First-principles data

Compound  Space group  Method  Result
Ta3Mo  #10  CHGNet 0.3.0 (machine-learned potential)  unit cell volume 70.50 Å³; number of atoms in the cell 4; volume per atom 17.62 Å³
V4Mn3Ru  #47  r²SCAN  unit cell volume 107.4 Å³; number of formula units Z 1